- SiO2 (C2/m): BKS (force field) unit cell volume 144.0 Å³, number of formula units Z 6
- wurtz-stannite Cu2MgSiS4: vdW-DF2 conventional cell volume 327.7 Å³, number of formula units Z 2, volume per atom 20.48 Å³